1. K<sub>3</sub>Br<sub>3</sub>F<sub>10</sub> [No. 65]: GGA-PBE magnetic moment 0.00 μB per formula unit